Th2P3S in Pmma (wavelength: 633, thickness: 10) was studied in r2SCAN, for the best-conducting or the mean polarisation (remark: above a zero of ε1 at 1.85 eV that is too damped to count), where its lowest plasmon energy for the electric field along the most conductive direction or averaged over directions equals 17.25 eV.